Simulation summary

CaTeO3 (No. 62); r2SCAN+rVV10; magnetic moment: 0.00 μB per formula unit
Ir2Au (No. 227); r2SCAN-L (remark: another spin order may be lower); total magnetic moment per formula unit: 1.23 μB
Ca6Mn5O15 (No. 155); PBE+U (remark: another spin order may be lower); magnetic moment: 0.99 μB per formula unit
antiperovskite Mn3CuN (Pm-3m); r2SCAN (remark: the magnetic order is undecided); magnetic moment per formula unit: 10.69 μB
PdBr2 (Pnnm); r2SCAN+rVV10; magnetic moment per formula unit: 0.00 μB
TcRu3 (No. 59); r2SCAN; net moment: 0.00 μB/formula unit
LaCoSi2 (Cmcm); LDA; magnetic moment per formula unit: 0.48 μB
CaAlSi (No. 62); r2SCAN; magnetic moment per formula unit: 0.00 μB